- ordered MgZnSn0.5Si0.5O4 in #12: HSE12 unit cell volume 292.4 Å³, number of atoms in the cell 28, volume per atom 10.44 Å³
- demicheleite-(Cl) (bismuth sulfide chloride) in #62: vdW-DF2 unit cell volume 350.6 Å³, number of atoms in the cell 12